According to r2SCAN, orthorhombic In₂Pd₃Pt₃ [Pmmm] has a ρλ product along the least favorable axis of 11.6 ×10⁻¹⁶ Ω m².
According to r2SCAN, orthorhombic CrMoW [Amm2] has a ρλ product along the least favorable axis of 17.6 ×10⁻¹⁶ Ω m².
At the r2SCAN level, monoclinic Ag₂Ca₅Sn₅ [C2/m] shows a ρλ product along the least favorable axis of 26.7 ×10⁻¹⁶ Ω m².
At the r2SCAN level, monoclinic Nd₃Pt₇Sb₄ [C2/m] shows a ρλ product along the least favorable axis of 39.0 ×10⁻¹⁶ Ω m².
According to r2SCAN, monoclinic Ba₂Sn₂Zn [C2/m] has a ρλ product along the least favorable axis of 149 ×10⁻¹⁶ Ω m².
According to r2SCAN, tetragonal Ge₃InPt₄Y₂ [P4̄m2] has a ρλ product along the least favorable axis of 15.5 ×10⁻¹⁶ Ω m².
According to r2SCAN, monoclinic BaMg₁₁Zn [C2/m] has a ρλ product along the least favorable axis of 26.2 ×10⁻¹⁶ Ω m².
At the r2SCAN level, monoclinic Al₃Ga₂Sc [C2/c] shows a ρλ product along the least favorable axis of 14.5 ×10⁻¹⁶ Ω m².
At the r2SCAN level, monoclinic Ba₈Pd₃Pt₂ [C2/m] shows a ρλ product along the least favorable axis of 61.3 ×10⁻¹⁶ Ω m².
At the r2SCAN level, orthorhombic In₂Pt₂RhY₃Zn [Amm2] shows a ρλ product along the least favorable axis of 21.1 ×10⁻¹⁶ Ω m².
At the r2SCAN level, orthorhombic Cu₃Ni₃Pt₂ [Pmmm] shows a ρλ product along the least favorable axis of 10.3 ×10⁻¹⁶ Ω m² and a current spin polarization of 55 %.
At the r²SCAN+rVV10 level, orthorhombic BiInSnSr [Pmmm] shows a ρλ product along the least favorable axis of 17.8 ×10⁻¹⁶ Ω m².
At the r2SCAN level, Fe2MnAl [Immm] shows a ρλ product along the least favorable axis of 60.1 ×10⁻¹⁶ Ω m².
According to r2SCAN, orthorhombic Al₃AuHf₂ [Fmmm] has a ρλ product along the least favorable axis of 41.8 ×10⁻¹⁶ Ω m².
At the r2SCAN level, trigonal CaGa₂Pt₂Sr [P3̄m1] shows a ρλ product along the least favorable axis of 29.9 ×10⁻¹⁶ Ω m².
At the r2SCAN level, tetragonal AgCa₂Y [P4mm] shows a ρλ product along the least favorable axis of 26.5 ×10⁻¹⁶ Ω m² and a current spin polarization of 6 %.